Bi2SeS2 [R3m]; r2SCAN+D4; total magnetic moment per formula unit: 0.00 μB
LaAu2Si2 [I4/mmm]; r2SCAN+rVV10; magnetic moment per formula unit: 0.00 μB